According to r2SCAN, the (331) surface of RbNa2P (Fm-3m) has an E_vac − E_VBM of 2.2 eV.